## GaCo4 (R-3m, No. 166)
PBEsol+DMFT at 600 K with a fixed double counting, paramagnetic results
paramagnet's gap by DMFT: 0.0 eV
mass enhancement by DMFT: 4.29
electronic heat capacity coefficient γ by DMFT, per formula unit: 123.9 mJ/(mol K²)
largest instantaneous local moment along one axis by DMFT: 1.89 μB
paramagnet's largest lasting local moment along one axis by DMFT: 1.65 μB